First-principles data

compound  space group  system  theory  remark  net magnetic moment [μB per atom]  experiment
CuMg30MnO32 (copper magnesium manganese oxide)  P4/mmm  -  r²SCAN+U  -  0.1  -
BaCa2O3  P63/mmc  -  r2SCAN  -  0.0  -
Rb3Pb2CoF9 (rubidium lead cobalt fluoride)  P-3m1  -  r²SCAN+U  -  0.0  -
Rb2Te2 (rubidium telluride)  Pbam  -  r²SCAN+rVV10  -  0.0  -
MnPdTe3 (manganese palladium telluride)  Pm  -  r²SCAN+rVV10  -  0.7  -
MnCu4S5 (manganese copper sulfide)  I-4  under biaxial strain of +1% in the (001) plane  HSE06  -  0.1  -
Cu2MnSiS3Se  Cm  -  optPBE-vdW  -  0.6  -
KMgPuCl6 (potassium magnesium plutonium chloride)  P-31c  -  r²SCAN+U  -  0.6  -
Co4Ni3Pt3 intermetallic  Cmmm  -  HSE06  -  1.2  -
Tl5Os2Br12 (thallium osmium bromide)  P-1  -  r²SCAN+rVV10  -  0.0  -
ZnSiP2  Pna21  -  HSE06  -  0.0  -
LaFe2Ga intermetallic  P63/mmc  -  MGGAC  -  1.0  -
FeNiTeO6  P42nm  -  r²SCAN+U  -  0.0  -
LaTaFeSn2 intermetallic  Cmme  1/1 SL  PBEsol  -  0.5  -
Ba5Si4O8Cl10  P-3m1  -  r2SCAN  -  0.0  -
rock-salt YS  Fm-3m  -  r2SCAN  -  0.0  -
NdCu2Ga2 intermetallic  I4/mmm  -  r2SCAN  4f moments left out  0.0  -
MnB2 (manganese boride)  P63/mmc  lattice parameters set to WB2 values  r2SCAN  -  0.9  unstrained MnB2 (AlB2 type, P6/mmm): saturation moment per atom = 0.0833 μB (bulk magnetic measurements)
TiFeSi2 (titanium iron silicide)  Fm-3m  -  PBEsol+SOC  -  0.5  -
Cu2GaAlO10As2  P21  -  r²SCAN+U  -  0.0  -
Dy2Co2Sn intermetallic  Immm  -  r2SCAN  4f moments left out  0.3  -
CrAlCl6 (chromium aluminum chloride)  R-3  -  HSE12s  -  0.4  -
TiNi5Al4 intermetallic  P4/mmm  -  r2SCAN  -  0.0  -
CaDyIr2Al intermetallic  C2  -  HSE12s  -  1.0  -
Sr3N2  Ia-3  -  r2SCAN  -  0.0  -
Co2Pb3 intermetallic  P-3m1  -  GAM  doubtful: it relaxed to a cell whose proportions differ from the given one's by over 8%  0.5  -
Sr2FeO4  I4/mmm  -  r²SCAN+U  -  0.6  -
Pd48AlP15  Cm  -  r2SCAN  -  0.0  -
Cd3MnMg4S4Te4  Cm  -  PBEsol+SOC  -  0.3  -
BaW2O6 (barium tungsten oxide)  Cmcm  -  r²SCANh  -  0.0  -
Rh2Si2Se  P-3m1  -  r²SCAN+rVV10  -  0.0  -
hexagonal MnFeP  P-62m  -  r2SCAN  -  1.5  -